{"compound": "MgSe₃Zn₂", "space_group": "Cc", "method": "the study of doping limits (r2SCAN+rVV10, against HSE06's band edges)", "depth of the n-type pinning level below the bottom of the conduction band [eV]": 0.00, "p-type pinning level E_pin − E_VBM [eV]": -0.18, "minimum of the electron and hole doping limits [eV]": -0.18}